According to MACE-MPA-0 (machine-learned potential), Ba4La2AlInO2 (I4/mmm) has a volume of the unit cell of 606.0 Å³, a number of atoms in the cell of 20 and a volume per atom of 30.30 Å³.